Simulation summary

BaSrTiHfO6 [I-4] | PET-MAD-S 1.6 (machine-learned potential) | volume of the unit cell 264.9 Å³ | number of formula units Z 2
CsGdMgS3 [Cmcm] | r2SCAN+rVV10 | volume of the unit cell (24 atoms) 681.4 Å³
CuMgInTe3 [Cm] | DFT-r2SCAN | volume of the unit cell 378.1 Å³ | number of formula units Z 2
SrRuO3 [I4/mcm] | DFT-PBE | volume of the unit cell 248.7 Å³ | number of atoms in the cell 20 | volume per atom 12.43 Å³